First-principles data

formula, space group, method, remark, energy of mixing from LaOs2Ga2C and LaOs2Cu2C in the P4/mmm structure [meV/atom]
La2Os4Ga3CuC2, #107, PET-MAD-S 1.6 (machine-learned potential), doubtful: the cell and its end members may not have kept one structure, -29.80